Ta3Au2 (I4/mmm) was studied in DFT (r2SCAN), where its computed E_gap with SO coupling equals 0.00 eV.
Within hybrid DFT (HSE06), a substitutionally disordered alloy of Ba2Mg0.5Zn0.5TeO6 (Fm-3m) is found to have a computed E_gap with SO coupling of 3.21 eV and a computed Eg bowing factor of 0.33 eV.